Simulation summary

At the r2SCAN+rVV10 level, the (210) face of BiSr₃N [Pm3̄m, No. 221] (terminated by half a layer of SrBi, with Sr₂N beneath) shows an empty surface states below conduction bottom of 0.23 eV and a tensile surface stress averaged over directions of 0.3 N/m.